crystal	symmetry	method	result
LaNiBP	P4/nmm	MACE-MPA-0 (machine-learned potential)	unit-cell volume 133.9 Å³; number of atoms in the cell 8; volume per atom 16.73 Å³
α-Cu(IO3)2	-	r2SCAN+rVV10	cell volume (Z = 2) 252.7 Å³
TiSe	Pnma	optB86b-vdW	volume of the unit cell 138.5 Å³; number of atoms in the cell 8
CaSiP2	P41212	HSEsol	conventional cell volume (Z = 16) 1323 Å³
Y8ON5	Cmmm	DFT-r2SCAN	unit cell volume 471.3 Å³; number of formula units Z 2; volume per atom 16.83 Å³
V3Al2N	P4132	DFT-PBEsol	unit-cell volume (Z = 4) 282.6 Å³
TiZrTa2Si2	I4mm	DFT (LDA)	unit cell volume 199.3 Å³; number of formula units Z 2
WOCl3	Cmcm	optPBE-vdW	conventional cell volume 464.7 Å³; number of atoms in the cell 20; volume per atom 23.24 Å³
MnCu	P4/mmm	MS-PBEl	conventional cell volume 25.58 Å³; number of atoms in the cell 2
VCrIr3Mn3	P-6m2	r2SCAN-L	volume of the unit cell (8 atoms) 101.0 Å³
Mg3Cd3SeTe5	P3m1	PET-MAD-S 1.6 (machine-learned potential)	unit-cell volume 400.4 Å³; number of formula units Z 1; volume per atom 33.36 Å³
TiGe	I4_1/amd	DFT-r2SCAN	conventional cell volume (16 atoms) 256.5 Å³
Au4In3Sb	Pmm2	MS0	unit cell volume (8 atoms) 166.3 Å³; volume per atom 20.79 Å³
Na3MgHP2O8	P-1	r2SCAN+rVV10	unit cell volume (15 atoms) 159.8 Å³
La3TlIn	Imm2	DFT-HSE06	unit-cell volume (10 atoms) 331.3 Å³
RuCu	Pmma	DFT-r2SCAN	volume of the unit cell 50.97 Å³; number of atoms in the cell 4